* CrRb2Se2 in Ibam, no. 72: r2SCAN+rVV10 shifted to the HSE06 gap n(0) 2.01, high-frequency dielectric constant ε_∞ 4.06, real part of the complex refractive index at 589 nm 2.23, optical birefringence (λ → ∞) 0.149, Δn at 589 nm 0.201, photon energy at which the direct absorption coefficient reaches 1 μm⁻¹ 2.19 eV